Computed values

Ga5Mg in C2/m by r²SCAN → Re(ε) at 633 nm -44, imaginary permittivity ε″ at 633 nm 27
Cu2GeTe4 in I-42m by r2SCAN+rVV10 → Re(ε) at 633 nm 1.1, imaginary permittivity ε″ at 633 nm 4.6
In3Mg5K2 in I4/mmm by r²SCAN → Re(ε) at 633 nm -8.6, imaginary permittivity ε″ at 633 nm 24
BaPt4In in F-43m by r²SCAN → Re(ε) at 633 nm 7.1, imaginary permittivity ε″ at 633 nm 27
Pt2Pd4La2Si in I4/mmm by r²SCAN → Re(ε) at 633 nm -0.72, imaginary permittivity ε″ at 633 nm 16
GaZn3Sr2 in Cm by r²SCAN → Re(ε) at 633 nm -7.0, imaginary permittivity ε″ at 633 nm 24
ZrTi5Co4 in P4/mmm by r²SCAN → Re(ε) at 633 nm 7.2, imaginary permittivity ε″ at 633 nm 21